DFT results

rhombohedral LaFeCo₂ (R3̄m, rhombohedral) by r2SCAN => net magnetic moment μ 0.0 μB per atom
tetragonal U₂Ni₂In (P4/mbm, tetragonal) by TASK => net magnetic moment μ 0.9 μB per atom